DFT results

DFT (r2SCAN) predicts that Ca2Ce3NpN6 (space group C2/m, monoclinic) has a total magnetic moment per atom of 0.41 Bohr magnetons per atom.
hybrid DFT (HSE06) gives Rb2CuMnCl6 (space group P-3m1) (remark: doubtful) a total magnetic moment per atom of 0.40 Bohr magnetons per atom.
DFT (r2SCAN) gives FrRu(SO4)2 (space group C2/m, monoclinic) a total magnetic moment per atom of 0.00 Bohr magnetons per atom.
DFT (r2SCAN) predicts that Sr2IrPd3As4 (space group P-4m2, tetragonal) has a total magnetic moment per atom of 0.02 Bohr magnetons per atom.
HSE12s predicts that a (110) slab of Ba2CaFeO6 (space group Fm-3m, cubic) (11.5 Å film) has a total magnetic moment per atom of 0.40 Bohr magnetons per atom.
r²SCAN+rVV10 gives AcTe2 (space group P4/nmm, tetragonal) a total magnetic moment per atom of 0.00 Bohr magnetons per atom.
r²SCAN+rVV10 gives CeSbSe (space group P4/nmm, tetragonal) (remark: the magnetic order is undecided) a total magnetic moment per atom of 0.32 Bohr magnetons per atom.
r²SCAN+rVV10 predicts that VTe3 (space group Cmcm, orthorhombic) has a total magnetic moment per atom of 0.00 Bohr magnetons per atom.